1. cubic IrPdCuAl (space group F4̄3m): WC volume of the unit cell (Z = 4) 213.1 Å³